Calculated properties

Q: What does SevenNet-l3i5 (machine-learned potential) give for ordered Co2Si0.75Ge0.25 (Pm)?
A: The unit cell volume (12 atoms) is 130.8 Å³.

Q: What does r2SCAN+D4 give for K2InBr5 (C2)?
A: The unit-cell volume is 625.5 Å³ and the number of formula units Z is 2.

Task: estimate the DFT-PBEsol result for In3Y4Fe2 (P2/m).
Answer: conventional cell volume 202.2 Å³ and number of atoms in the cell 9

Task: estimate the r2SCAN+U result for Bi5V2O12 (C2).
Answer: unit cell volume 538.5 Å³ and number of atoms in the cell 38